{"formula": "tetragonal LaCu2AlSn", "sg": "No. 129", "case": "119Sn Mössbauer effect", "xc": "DFT (r2SCAN)", "δ(Sn) relative to CaSnO3 or SnO2 [mm/s]": 1.77, "nuclear quadrupole splitting of Sn [mm/s]": -0.49, "zz component of the Sn electric-field-gradient tensor in its principal axis system [×10²¹ V/m²]": 5.96, "EFG asymmetry parameter η at the Sn site": 0.00}
{"formula": "Sc6Sn2O", "sg": "P-3m1", "case": "119Sn Mössbauer spectrum", "xc": "DFT (r2SCAN)", "δ(Sn) relative to CaSnO3 or SnO2 [mm/s]": 1.55, "nuclear quadrupole splitting of Sn [mm/s]": -0.12, "zz component of the Sn electric-field-gradient tensor in its principal axis system [×10²¹ V/m²]": 1.43, "EFG asymmetry parameter η at the Sn site": 0.00}
{"formula": "tetragonal ZnGa14Sn", "sg": "No. 123", "case": "119Sn Mössbauer effect", "xc": "DFT (r2SCAN)", "δ(Sn) relative to CaSnO3 or SnO2 [mm/s]": 2.57, "nuclear quadrupole splitting of Sn [mm/s]": -0.46, "zz component of the Sn electric-field-gradient tensor in its principal axis system [×10²¹ V/m²]": 5.51, "EFG asymmetry parameter η at the Sn site": 0.00}
{"formula": "tetragonal Ag2CdSnTe4", "sg": "No. 121", "case": "119Sn Mössbauer effect", "xc": "r2SCAN+rVV10", "δ(Sn) relative to CaSnO3 or SnO2 [mm/s]": 1.94, "nuclear quadrupole splitting of Sn [mm/s]": -0.04, "zz component of the Sn electric-field-gradient tensor in its principal axis system [×10²¹ V/m²]": 0.53, "EFG asymmetry parameter η at the Sn site": 0.00}
{"formula": "hexagonal LuPtSn", "sg": "No. 189", "case": "119Sn Mössbauer effect", "xc": "DFT (r2SCAN)", "δ(Sn) relative to CaSnO3 or SnO2 [mm/s]": 1.57, "nuclear quadrupole splitting of Sn [mm/s]": -0.64, "zz component of the Sn electric-field-gradient tensor in its principal axis system [×10²¹ V/m²]": 7.04, "EFG asymmetry parameter η at the Sn site": 0.75}
{"formula": "cubic LiNbRuSn", "sg": "No. 216", "case": "119Sn Mössbauer effect", "xc": "DFT (r2SCAN)", "δ(Sn) relative to CaSnO3 or SnO2 [mm/s]": 1.32, "nuclear quadrupole splitting of Sn [mm/s]": 0.00}
{"formula": "tetragonal Ni6SnGe", "sg": "No. 123", "case": "119Sn Mössbauer effect", "xc": "DFT (r2SCAN)", "δ(Sn) relative to CaSnO3 or SnO2 [mm/s]": 1.43, "nuclear quadrupole splitting of Sn [mm/s]": -0.16, "zz component of the Sn electric-field-gradient tensor in its principal axis system [×10²¹ V/m²]": 1.91, "EFG asymmetry parameter η at the Sn site": 0.00}
{"formula": "SrSnSe2", "sg": "P21/m", "case": "119Sn Mössbauer spectrum", "xc": "r2SCAN+rVV10", "δ(Sn) relative to CaSnO3 or SnO2 [mm/s]": 3.72, "nuclear quadrupole splitting of Sn [mm/s]": -0.56, "zz component of the Sn electric-field-gradient tensor in its principal axis system [×10²¹ V/m²]": 6.62, "EFG asymmetry parameter η at the Sn site": 0.38}
{"formula": "tetragonal Mn2Ir5SnB2", "sg": "No. 127", "case": "119Sn Mössbauer effect", "xc": "DFT (r2SCAN)", "δ(Sn) relative to CaSnO3 or SnO2 [mm/s]": 1.14, "nuclear quadrupole splitting of Sn [mm/s]": -1.00, "zz component of the Sn electric-field-gradient tensor in its principal axis system [×10²¹ V/m²]": 12.0, "EFG asymmetry parameter η at the Sn site": 0.00}
{"formula": "cubic InGa2Sn3", "sg": "No. 224", "case": "119Sn Mössbauer effect", "xc": "DFT (r2SCAN)", "δ(Sn) relative to CaSnO3 or SnO2 [mm/s]": 2.82, "nuclear quadrupole splitting of Sn [mm/s]": 0.06}
{"formula": "rhombohedral CsSn2(AsO4)3", "sg": "No. 167", "case": "119Sn Mössbauer effect", "xc": "DFT (r2SCAN)", "δ(Sn) relative to CaSnO3 or SnO2 [mm/s]": -0.22, "nuclear quadrupole splitting of Sn [mm/s]": 0.17, "zz component of the Sn electric-field-gradient tensor in its principal axis system [×10²¹ V/m²]": -2.02, "EFG asymmetry parameter η at the Sn site": 0.00}
{"formula": "Cu2SnGeAs4", "sg": "I-4", "case": "119Sn Mössbauer spectrum", "xc": "DFT (r2SCAN)", "δ(Sn) relative to CaSnO3 or SnO2 [mm/s]": 2.02, "nuclear quadrupole splitting of Sn [mm/s]": 0.06, "zz component of the Sn electric-field-gradient tensor in its principal axis system [×10²¹ V/m²]": -0.66, "EFG asymmetry parameter η at the Sn site": 0.00}
{"formula": "Ba2PtSnO6", "sg": "R-3m", "case": "119Sn Mössbauer spectrum", "xc": "DFT (r2SCAN)", "δ(Sn) relative to CaSnO3 or SnO2 [mm/s]": 0.21, "nuclear quadrupole splitting of Sn [mm/s]": 0.02, "zz component of the Sn electric-field-gradient tensor in its principal axis system [×10²¹ V/m²]": -0.24, "EFG asymmetry parameter η at the Sn site": 0.00}
{"formula": "cubic Ti3Sn", "sg": "No. 221", "case": "119Sn Mössbauer effect", "xc": "DFT (r2SCAN)", "δ(Sn) relative to CaSnO3 or SnO2 [mm/s]": 1.47, "nuclear quadrupole splitting of Sn [mm/s]": 0.00}
{"formula": "Th5Sn3", "sg": "P63/mcm", "case": "119Sn Mössbauer spectrum", "xc": "DFT (r2SCAN)", "δ(Sn) relative to CaSnO3 or SnO2 [mm/s]": 1.81, "nuclear quadrupole splitting of Sn [mm/s]": 0.63, "zz component of the Sn electric-field-gradient tensor in its principal axis system [×10²¹ V/m²]": -6.78, "EFG asymmetry parameter η at the Sn site": 0.90}
{"formula": "orthorhombic Rb2MnSnTe4", "sg": "No. 70", "case": "119Sn Mössbauer effect", "xc": "r2SCAN+rVV10", "δ(Sn) relative to CaSnO3 or SnO2 [mm/s]": 1.77, "nuclear quadrupole splitting of Sn [mm/s]": 0.08, "zz component of the Sn electric-field-gradient tensor in its principal axis system [×10²¹ V/m²]": -0.88, "EFG asymmetry parameter η at the Sn site": 0.42}
{"formula": "SrPd2SnSi", "sg": "P4/nmm", "case": "119Sn Mössbauer spectrum", "xc": "DFT (r2SCAN)", "δ(Sn) relative to CaSnO3 or SnO2 [mm/s]": 1.94, "nuclear quadrupole splitting of Sn [mm/s]": 1.30, "zz component of the Sn electric-field-gradient tensor in its principal axis system [×10²¹ V/m²]": -15.7, "EFG asymmetry parameter η at the Sn site": 0.00}
{"formula": "tetragonal Ca2Rh2Sn", "sg": "No. 127", "case": "119Sn Mössbauer effect", "xc": "DFT (r2SCAN)", "δ(Sn) relative to CaSnO3 or SnO2 [mm/s]": 1.67, "nuclear quadrupole splitting of Sn [mm/s]": -0.71, "zz component of the Sn electric-field-gradient tensor in its principal axis system [×10²¹ V/m²]": 8.57, "EFG asymmetry parameter η at the Sn site": 0.00}
{"formula": "rhombohedral Cs2HgSn3Br8", "sg": "No. 160", "case": "119Sn Mössbauer effect", "xc": "r2SCAN+rVV10", "δ(Sn) relative to CaSnO3 or SnO2 [mm/s]": 4.25, "nuclear quadrupole splitting of Sn [mm/s]": -0.36, "zz component of the Sn electric-field-gradient tensor in its principal axis system [×10²¹ V/m²]": 4.14, "EFG asymmetry parameter η at the Sn site": 0.47}
{"formula": "orthorhombic InGa3Sn2", "sg": "No. 65", "case": "119Sn Mössbauer effect", "xc": "DFT (r2SCAN)", "δ(Sn) relative to CaSnO3 or SnO2 [mm/s]": 2.76, "nuclear quadrupole splitting of Sn [mm/s]": 0.28, "zz component of the Sn electric-field-gradient tensor in its principal axis system [×10²¹ V/m²]": -3.32, "EFG asymmetry parameter η at the Sn site": 0.09}
{"formula": "tetragonal In3SnSe4", "sg": "No. 139", "case": "119Sn Mössbauer effect", "xc": "r2SCAN+rVV10", "δ(Sn) relative to CaSnO3 or SnO2 [mm/s]": 3.60, "nuclear quadrupole splitting of Sn [mm/s]": -0.03}
{"formula": "rhombohedral TiSnSe2", "sg": "No. 166", "case": "119Sn Mössbauer effect", "xc": "DFT (r2SCAN)", "δ(Sn) relative to CaSnO3 or SnO2 [mm/s]": 3.16, "nuclear quadrupole splitting of Sn [mm/s]": -1.22, "zz component of the Sn electric-field-gradient tensor in its principal axis system [×10²¹ V/m²]": 14.7, "EFG asymmetry parameter η at the Sn site": 0.00}
{"formula": "Mg3Pd3Sn", "sg": "Cmmm", "case": "119Sn Mössbauer spectrum", "xc": "DFT (r2SCAN)", "δ(Sn) relative to CaSnO3 or SnO2 [mm/s]": 1.66, "nuclear quadrupole splitting of Sn [mm/s]": 0.65, "zz component of the Sn electric-field-gradient tensor in its principal axis system [×10²¹ V/m²]": -7.57, "EFG asymmetry parameter η at the Sn site": 0.51}
{"formula": "rhombohedral ZnIn2SnF6", "sg": "No. 148", "case": "119Sn Mössbauer effect", "xc": "DFT (r2SCAN)", "δ(Sn) relative to CaSnO3 or SnO2 [mm/s]": 4.37, "nuclear quadrupole splitting of Sn [mm/s]": 1.29, "zz component of the Sn electric-field-gradient tensor in its principal axis system [×10²¹ V/m²]": -15.6, "EFG asymmetry parameter η at the Sn site": 0.00}